r²SCAN run on Hf5CuGe3 (space group P63/mcm), interstitial O finished: binding energy of a single interstitial O atom = 2.55 eV, volume change on inserting one O atom = 12.4 Å3, change in total magnetic moment of the cell on adding one O atom = 0.00 μB
r²SCAN run on ReNb3 (space group Fm-3m), O_i center finished: binding energy of a single interstitial O atom = 2.49 eV, volume change on inserting one O atom = 8.1 Å3, change in total magnetic moment of the cell on adding one O atom = 0.00 μB